First-principles data

* ordered AlAs₀.₂Sb₀.₈ (space group No. 160), +2% strain applied along the [1-100] axis: PET-OMat-S (machine-learned potential) lowest zone-center optical phonon frequency (negative if imaginary) 37.73 cm^-1
* ordered In₀.₂Al₀.₈P (space group No. 160): PBEsol lowest zone-center optical phonon frequency (negative if imaginary) 51.11 cm^-1
* TiNbVBi (space group No. 139), (100) plane strained biaxially by +0.5%: r2SCAN lowest zone-center optical phonon frequency (negative if imaginary) 73.23 cm^-1
* CsZn₄P₂As (space group No. 123), same cell size and shape as CsCd₄P₂As: HSE06 lowest zone-center optical phonon frequency (negative if imaginary) -28.65 cm^-1
* Ca₄P₂ClBr (space group No. 10): PBEsol lowest zone-center optical phonon frequency (negative if imaginary) 76.54 cm^-1, ε∞ (isotropic average) 5.803, static refractive index n(0) averaged over directions 2.409
* gamma'-MoC (space group P63/mmc), on the lattice of MoN: HISS lowest zone-center optical phonon frequency (negative if imaginary) 168.4 cm^-1
* MgZn₃Si₄As₈ (space group No. 1): PBEsol lowest zone-center optical phonon frequency (negative if imaginary) 55.76 cm^-1
* ScAg₂Ga (space group No. 123): HSE12 lowest zone-center optical phonon frequency (negative if imaginary) 82.93 cm^-1
* Mg₃STe₂ (space group No. 164): PET-OMAD-S (machine-learned potential) lowest zone-center optical phonon frequency (negative if imaginary) 68.16 cm^-1
* In₄Al₃N₂Sb₅ (space group No. 160): PBEsol lowest zone-center optical phonon frequency (negative if imaginary) -166.5 cm^-1
* Al4SbAsBi2 (space group I-4): r2SCAN lowest zone-center optical phonon frequency (negative if imaginary) 58.04 cm^-1
* TeSe₃O₁₂ (space group No. 3): r2SCAN lowest zone-center optical phonon frequency (negative if imaginary) 77.35 cm^-1, ε∞ (isotropic average) 4.459, static refractive index n(0) averaged over directions 2.112
* Ga₂STe₂ (space group No. 109): MACE-MPA-0 (machine-learned potential) lowest zone-center optical phonon frequency (negative if imaginary) 45.06 cm^-1
* Ti₃Ir₂NiAl₃ (space group No. 189): optB88-vdW lowest zone-center optical phonon frequency (negative if imaginary) 98.64 cm^-1
* FeB2 (space group Pmmn): HSE06 lowest zone-center optical phonon frequency (negative if imaginary) 242.9 cm^-1
* CoCu₅ (space group No. 65), same cell size and shape as PdCu₅: PET-OMat-S (machine-learned potential) lowest zone-center optical phonon frequency (negative if imaginary) 133.2 cm^-1
* K2ThCu2S4 (space group C2/m): HSE06 lowest zone-center optical phonon frequency (negative if imaginary) 70.95 cm^-1
* LaHI₂ (space group No. 160): PET-MAD-S 1.6+D3(BJ) (machine-learned potential) lowest zone-center optical phonon frequency (negative if imaginary) 68.29 cm^-1
* SrMgZnGa₂ (space group No. 119): PET-MAD-S 1.6 (machine-learned potential) lowest zone-center optical phonon frequency (negative if imaginary) 91.78 cm^-1
* Ni₃ZnC (space group No. 221): HSE06 lowest zone-center optical phonon frequency (negative if imaginary) 150.0 cm^-1
* ZnRhSi₂ (space group No. 129): HSE06 lowest zone-center optical phonon frequency (negative if imaginary) 89.66 cm^-1
* B8 aluminum arsenide, (0001) plane strained biaxially by +2.4%: optB88-vdW lowest zone-center optical phonon frequency (negative if imaginary) 96.95 cm^-1
* cubic boron arsenide, +1.8% shear deformation between [110] and [001]: r2SCAN lowest zone-center optical phonon frequency (negative if imaginary) 690.0 cm^-1, average κL at 300 K 1388 W/(m·K), Tr(κL)/3 at 300 K with zero isotopic mass variance 1628 W/(m·K) [experimental value: unstrained BAs (zincblende, F-43m): thermal conductivity 1300 W/(m K) (single crystal, 298 K, nearly defect-free)]
* Cd3ZnSe3Te (space group P3m1): PBEsol lowest zone-center optical phonon frequency (negative if imaginary) 27.28 cm^-1, average κL at 300 K 6.136 W/(m·K), κph(300 K) perpendicular to the c axis 6.385 W/(m·K), Tr(κL)/3 at 300 K with zero isotopic mass variance 6.254 W/(m·K)
* Ga4GeP2Se (space group I-42m): r2SCAN lowest zone-center optical phonon frequency (negative if imaginary) 87.80 cm^-1
* ordered Sn₀.₇₅Ge₀.₂₅S (space group No. 6), same cell size and shape as Sn₃GeSe₄: r²SCAN+rVV10 lowest zone-center optical phonon frequency (negative if imaginary) 35.29 cm^-1
* Y₂Co₄AlGa₃ (space group No. 38): MACE-MPA-0 (machine-learned potential) lowest zone-center optical phonon frequency (negative if imaginary) 68.72 cm^-1
* sulphur (space group No. 154), +1.2% shear deformation between [1-100] and [11-20]: PET-OMat-S+D3(BJ) (machine-learned potential) lowest zone-center optical phonon frequency (negative if imaginary) 45.64 cm^-1
* Ba₄S₃O (space group No. 12): PET-MAD-S 1.6 (machine-learned potential) lowest zone-center optical phonon frequency (negative if imaginary) -53.50 cm^-1
* TiRuTe (space group No. 216): r2SCAN lowest zone-center optical phonon frequency (negative if imaginary) 207.1 cm^-1, ε∞ (isotropic average) 17.19, average κL at 300 K 19.44 W/(m·K), Tr(κL)/3 at 300 K with zero isotopic mass variance 20.74 W/(m·K), static refractive index n(0) averaged over directions 4.146, birefringence (ne − no) 0.000
* wurtzite cadmium(II) sulfide, -2.25% uniaxial deformation along [1-100], cell otherwise fixed: r2SCAN lowest zone-center optical phonon frequency (negative if imaginary) 38.87 cm^-1
* WMoRu₃Ag₃ (space group No. 38): PBEsol lowest zone-center optical phonon frequency (negative if imaginary) 84.31 cm^-1, electron-phonon coupling strength λ 0.339, electron mean free path at 300 K 4.196 nm